First-principles data

compound & theory & remark & result \\
\hline
bismuth selenide monolayer/silver(111) & r2SCAN+rVV10 & - & unrelaxed W$_{sep}$ 0.761 J/m^2; interfacial spacing 2.561 Å; WF of the contact 4.594 eV \\
bismuth oxyiodide monolayer/Nb$_2$CS$_2$ & r2SCAN+rVV10 & - & unrelaxed W$_{sep}$ 0.262 J/m^2; WF of the contact 5.787 eV; sheet-induced vacuum level shift -0.144 eV \\
platinum diselenide monolayer/gold(111) & r2SCAN+rVV10 & - & unrelaxed W$_{sep}$ 0.798 J/m^2; interfacial spacing 2.64 Å; WF of the contact 5.23 eV; sheet-induced vacuum level shift -0.407 eV \\
molybdenum disulfide monolayer/indium(101) & r2SCAN+rVV10 & - & unrelaxed W$_{sep}$ 0.454 J/m^2; interfacial spacing 3.131 Å; WF of the contact 3.922 eV; sheet-induced vacuum level shift 0.575 eV \\
gallium selenide monolayer/rhodium(110) & r2SCAN+rVV10 & - & unrelaxed W$_{sep}$ 1.235 J/m^2; interfacial spacing 2.248 Å; WF of the contact 4.518 eV \\
germanium selenide monolayer/rhodium(100) & r2SCAN+rVV10 & the sheet didn't stay whole & unrelaxed W$_{sep}$ 3.413 J/m^2; WF of the contact 5.200 eV; sheet-induced vacuum level shift -1.151 eV \\
indium monoselenide monolayer/silver(110) & r2SCAN+rVV10 & - & unrelaxed W$_{sep}$ 0.606 J/m^2; interfacial spacing 2.493 Å; WF of the contact 4.175 eV \\
germanium selenide monolayer/tungsten(111) & r2SCAN+rVV10 & the sheet didn't stay whole & unrelaxed W$_{sep}$ 4.403 J/m^2; WF of the contact 4.213 eV \\
monolayer arsenene on TaC(100) & r2SCAN+rVV10 & - & unrelaxed W$_{sep}$ 0.968 J/m^2; interfacial spacing 2.76 Å; WF of the contact 3.67 eV \\
tungsten diselenide monolayer/titanium diselenide & r2SCAN+rVV10 & - & unrelaxed W$_{sep}$ 0.285 J/m^2; interfacial spacing 3.46 Å; WF of the contact 5.52 eV; sheet-induced vacuum level shift -0.245 eV \\
monolayer TiS3 on Ti3C2Cl2 & r2SCAN+rVV10 & - & unrelaxed W$_{sep}$ 0.284 J/m^2; interfacial spacing 3.331 Å; WF of the contact 4.534 eV; sheet-induced vacuum level shift 0.522 eV \\
monolayer PdSe2 on As(0001) & r2SCAN+rVV10 & - & unrelaxed W$_{sep}$ 0.304 J/m^2; interfacial spacing 3.01 Å; WF of the contact 4.55 eV; sheet-induced vacuum level shift 0.0754 eV \\